DFT results

We ran r²SCAN with spin–orbit coupling on C₁₁H₁₀N₂O [Cc] and found that its spin splitting of the valence band is 0.00 meV and its conduction-band spin splitting is 0.00 meV.

We ran r²SCAN with spin–orbit coupling on Ba₂HfSe₃S [Immm] and found that its spin splitting of the valence band is 0.00 meV, its valence-band spin-splitting constant is 0.00 eV Å, its conduction-band spin splitting is 0.00 meV and its SOC-induced spin-splitting parameter α (conduction band) is 0.00 eV Å.

We ran r²SCAN with spin–orbit coupling on NaS3 [P21/c] and found that its spin splitting of the valence band is 0.00 meV, its valence-band spin-splitting constant is 0.00 eV Å, its conduction-band spin splitting is 0.00 meV and its SOC-induced spin-splitting parameter α (conduction band) is 0.00 eV Å.

We ran r²SCAN with spin–orbit coupling on Ba₃Sc₄O₉ [R-3] and found that its spin splitting of the valence band is 0.00 meV, its valence-band spin-splitting constant is 0.00 eV Å, its conduction-band spin splitting is 0.00 meV and its SOC-induced spin-splitting parameter α (conduction band) is 0.00 eV Å.

We ran r²SCAN with spin–orbit coupling on Sr₃In₂N₄ [C2/c] and found that its spin splitting of the valence band is 0.00 meV, its valence-band spin-splitting constant is 0.00 eV Å, its conduction-band spin splitting is 0.00 meV and its SOC-induced spin-splitting parameter α (conduction band) is 0.00 eV Å.

We ran r²SCAN with spin–orbit coupling on CdPH [Ama2] and found that its spin splitting of the valence band is 0.00 meV, its valence-band spin-splitting constant is 0.09 eV Å and its conduction-band spin splitting is 0.00 meV.

When Li2AuPS4 [I-4] is calculated with r²SCAN with spin–orbit coupling, the spin splitting of the valence band is 29 meV, the valence-band spin-splitting constant is 0.32 eV Å, the conduction-band spin splitting is 15 meV and the SOC-induced spin-splitting parameter α (conduction band) is 0.10 eV Å.

We ran r²SCAN with spin–orbit coupling on CaYAgTe₃ [Cmcm] and found that its spin splitting of the valence band is 0.00 meV, its valence-band spin-splitting constant is 0.00 eV Å, its conduction-band spin splitting is 0.00 meV and its SOC-induced spin-splitting parameter α (conduction band) is 0.00 eV Å.